* NbPdPtRu [#47]: r2SCAN reflectance trough wavelength 480 nm, reflectance at the dip 61 %
* CoGa2Ir2MnV2 [#115]: r2SCAN reflectance trough wavelength 630 nm, reflectance at the dip 47 %
* Ir2RhTi3 [#65]: r2SCAN reflectance trough wavelength 480 nm, reflectance at the dip 52 %
* ZrCu2Al2 [P4/nmm]: r2SCAN reflectance trough wavelength 500 nm, reflectance at the dip 44 %